We ran SevenNet-0 (machine-learned potential) on moncheite (PtTe2) (-1.6% biaxial strain in the (0001) plane) and found that its lowest Γ-point phonon frequency excluding acoustic modes (imaginary reported as negative) is 85.75 1/cm.
When monoclinic Cu2ZnAl2Se5 [Cm] is calculated with MACE-MPA-0 (machine-learned potential), the lowest Γ-point phonon frequency excluding acoustic modes (imaginary reported as negative) is 46.80 1/cm.
We ran r²SCAN on Cs2RbTlPd2S4 [Cm] (+3.38% shear strain between [001] and [010]) and found that its lowest Γ-point phonon frequency excluding acoustic modes (imaginary reported as negative) is 34.14 1/cm, its ε_∞ (isotropic average) is 6.234 and its direction-averaged n(0) is 2.497.
We ran HSE on tetragonal Hf4ZnCu [P4/mmm] and found that its lowest Γ-point phonon frequency excluding acoustic modes (imaginary reported as negative) is 63.63 1/cm.
We ran EAM (force field) on monoclinic Pt8AgAu [P2/m] and found that its lowest Γ-point phonon frequency excluding acoustic modes (imaginary reported as negative) is 37.54 1/cm.
When In2Ga3As5 [Imm2] is calculated with GFN1-xTB (tight binding), the lowest Γ-point phonon frequency excluding acoustic modes (imaginary reported as negative) is 19.64 1/cm.
We ran GAM on tetragonal Na2GeN2 [I4/mmm] and found that its lowest Γ-point phonon frequency excluding acoustic modes (imaginary reported as negative) is 103.0 1/cm.
When tetragonal AgZn2AlS4 [I-42m] is calculated with PET-MAD-S 1.6 (machine-learned potential), the lowest Γ-point phonon frequency excluding acoustic modes (imaginary reported as negative) is 59.56 1/cm, the average lattice thermal conductivity at 300 K is 3.770 W/(m K), the κ_L (⊥ c, 300 K) is 3.983 W/(m K), the κ_ph ∥ c at 300 K is 3.343 W/(m K) and the direction-averaged lattice contribution to the thermal conductivity at 300 K with every element isotopically pure is 3.834 W/(m K).
When tetragonal Hf3AgGa2 [P4/mmm] is calculated with optPBE-vdW, the lowest Γ-point phonon frequency excluding acoustic modes (imaginary reported as negative) is 58.47 1/cm.
When tetragonal ordered Hg0.6Zn0.4Te [I-4m2] (-2.4% uniaxial strain along [001]) is calculated with GGA-PBEsol, the lowest Γ-point phonon frequency excluding acoustic modes (imaginary reported as negative) is 19.75 1/cm.
We ran r²SCAN on zinc-blende ZnS (+2% uniaxial strain along [001]) and found that its lowest Γ-point phonon frequency excluding acoustic modes (imaginary reported as negative) is 269.3 1/cm, its ε_∞ (isotropic average) is 5.435, its direction-averaged n(0) is 2.331 and its double refraction (n_e − n_o) is 0.021. As measured, unstrained ZnS (wurtzite, P63mc) has a size of the birefringence of 0.02. As measured, unstrained ZnS (zincblende, F-43m) has an electronic permittivity of 5.14. As measured, unstrained ZnS (β, F-43m) has a refractive index of 2.4.
We ran GGA-PBEsol on rhombohedral AuGaS2 [R-3m] and found that its lowest Γ-point phonon frequency excluding acoustic modes (imaginary reported as negative) is 66.90 1/cm, its ε_∞ (isotropic average) is 9.493, its directionally averaged linear coefficient of thermal expansion (CTE) at 300 K is 6.755 10⁻⁶/K, its α_⊥c(300 K) is 7.457 10⁻⁶/K, its α_c at 300 K is 5.351 10⁻⁶/K and its heat-capacity-weighted average of the mode Grüneisen parameters at 300 K is 0.741.
We ran MACE-MPA-0 (machine-learned potential) on Mn3Rh [Pm-3m] and found that its lowest Γ-point phonon frequency excluding acoustic modes (imaginary reported as negative) is 120.8 1/cm.
We ran GGA-PBEsol on cubic ZrNbV4 [F-43m] (+1% uniaxial strain along [111]) and found that its lowest Γ-point phonon frequency excluding acoustic modes (imaginary reported as negative) is 171.8 1/cm.
We ran HSE on tetragonal ordered Ba2Sb0.5P0.5 [P4/mmm] and found that its lowest Γ-point phonon frequency excluding acoustic modes (imaginary reported as negative) is 39.77 1/cm.
We ran PET-OMat-S (machine-learned potential) on hexagonal Ta2V3N5 [P-6m2] and found that its lowest Γ-point phonon frequency excluding acoustic modes (imaginary reported as negative) is 84.92 1/cm.
We ran GGA-PBEsol on weberite-type La3TaO7 [Cmcm] (+1% uniaxial strain along [100], other dimensions held) and found that its lowest Γ-point phonon frequency excluding acoustic modes (imaginary reported as negative) is -38.67 1/cm, its ε_∞ (isotropic average) is 4.910 and its direction-averaged n(0) is 2.216.
When NiAs-type ScTe [P6_3/mmc] is calculated with PET-MAD-S 1.6 (machine-learned potential), the lowest Γ-point phonon frequency excluding acoustic modes (imaginary reported as negative) is 118.7 1/cm.
When tetragonal GaAl2P2Sb [I-4m2] is calculated with PET-MAD-S 1.6 (machine-learned potential), the lowest Γ-point phonon frequency excluding acoustic modes (imaginary reported as negative) is 79.63 1/cm.
When trigonal Pt3Se4Te2 [P3m1] is calculated with HSE06+D3(BJ), the lowest Γ-point phonon frequency excluding acoustic modes (imaginary reported as negative) is 43.71 1/cm.
When hexagonal SrCuGe [P6_3/mmc] (+0.8% biaxial strain in the (11-20) plane) is calculated with PET-MAD-S 1.6 (machine-learned potential), the lowest Γ-point phonon frequency excluding acoustic modes (imaginary reported as negative) is 69.42 1/cm.
When trigonal TaWSi2C4 [P3m1] is calculated with HSE, the lowest Γ-point phonon frequency excluding acoustic modes (imaginary reported as negative) is 76.65 1/cm.
When tetragonal ScSi2TaO8 [I-4] is calculated with r²SCAN, the lowest Γ-point phonon frequency excluding acoustic modes (imaginary reported as negative) is 199.2 1/cm, the average lattice thermal conductivity at 300 K is 12.54 W/(m K), the κ_L (⊥ c, 300 K) is 14.71 W/(m K), the κ_ph ∥ c at 300 K is 8.212 W/(m K) and the direction-averaged lattice contribution to the thermal conductivity at 300 K with every element isotopically pure is 12.56 W/(m K).
When CuAlTe2 [Pm] (at 0.5 GPa) is calculated with HSE06+D3(BJ) (remark: doubtful), the lowest Γ-point phonon frequency excluding acoustic modes (imaginary reported as negative) is 52.41 1/cm.